Computed values

## ordered GaP$_{0.5}$As$_{0.5}$ (space group Pmn2$_1$, no. 31)
GFN1-xTB (tight binding) results
unit cell volume: 185.7 Å³
number of atoms in the cell: 8
volume per atom: 23.21 Å³

## Ir$_3$Cu$_2$ (space group R$\bar{3}$m, no. 166)
CHGNet 0.3.0 (machine-learned potential) results
unit cell volume (hexagonal axes, 15 atoms): 206.3 Å³

## ordered Cs$_{0.5}$K$_{0.5}$O$_4$Br$_{0.5}$Cl$_{0.5}$ (space group R3m, no. 160)
HSE results
unit cell volume (hexagonal axes, 36 atoms): 674.8 Å³

## NiAs-type BeS
r²SCAN results
unit cell volume: 49.52 Å³
number of formula units Z: 2

## Ba2Pt3CuSn4 (space group P-4m2)
GGA-PBEsol results
unit cell volume: 234.6 Å³
number of formula units Z: 1

## Fe$_3$Sn (space group Pmmn, no. 59)
r²SCAN results
unit cell volume: 113.2 Å³
number of atoms in the cell: 8

## Ba$_5$Re$_3$O$_{11}$ (space group Immm, no. 71)
HSE results
unit cell volume (38 atoms): 563.9 Å³

## Be$_6$Al$_6$C$_3$Se$_5$S$_4$ (space group P2, no. 3)
r²SCAN results
unit cell volume: 766.1 Å³
number of formula units Z: 2

## vacancy-ordered double perovskite Cs2PtCl6 (space group #225)
vdW-DF3-opt1 results
unit cell volume (Z = 4): 1010 Å³

## MnFe8Pd3 (space group Pmmm)
GGA-PBEsol results
unit cell volume: 150.4 Å³
number of formula units Z: 1
volume per atom: 12.53 Å³

## TiNbMn$_2$ (space group P4/mmm, no. 123)
r²SCAN+rVV10 results
unit cell volume (Z = 1): 54.42 Å³
volume per atom: 13.61 Å³

## Zr$_3$Nb$_5$Si$_8$ (space group Pm, no. 6)
GGA-PBEsol results
unit cell volume: 254.2 Å³
number of formula units Z: 1

## ScInSe2 (space group R-3m)
PET-OMAD-S (machine-learned potential) results
unit cell volume (hexagonal axes): 290.8 Å³
number of atoms in the cell: 12

## Zn4SSe3 (space group P3m1)
GGA-PBEsol results
unit cell volume (8 atoms): 172.5 Å³

## MgSiSb$_2$ (space group R$\bar{3}$m, no. 166)
GGA-PBE results
unit cell volume (hexagonal axes): 293.2 Å³
number of atoms in the cell: 12

## KTaO3 (space group Pm-3m)
r²SCAN+rVV10 results
unit cell volume (5 atoms): 63.10 Å³

## MgY$_2$Ag (space group P4mm, no. 99)
r²SCAN results
unit cell volume: 102.7 Å³
number of atoms in the cell: 4

## BeCdZnSe$_3$ (space group Imm2, no. 44)
mBEEF results
unit cell volume: 273.3 Å³
number of formula units Z: 2
volume per atom: 22.78 Å³

## Bi2Te3 (space group C2/m)
GFN1-xTB (tight binding) results
unit cell volume (20 atoms): 552.4 Å³

## Cu$_2$AlBSe$_4$ (space group Ama2, no. 40)
GGA-PBEsol results
unit cell volume (Z = 4): 608.1 Å³
volume per atom: 19.00 Å³

## RbMnGeO4 (space group Pna21)
PBE+U results
unit cell volume: 459.8 Å³
number of atoms in the cell: 28

## CsCa$_2$O$_6$I (space group R3, no. 146)
SevenNet-0 (machine-learned potential) results
unit cell volume (hexagonal axes): 496.0 Å³
number of atoms in the cell: 30
volume per atom: 16.53 Å³

## wurtzite ZnTe (space group P63mc)
Stillinger-Weber (force field) results
unit cell volume (4 atoms): 113.5 Å³

## LaNiGe$_3$ (space group I4mm, no. 107)
GGA-PBEsol results
unit cell volume: 183.2 Å³
number of formula units Z: 2
volume per atom: 18.32 Å³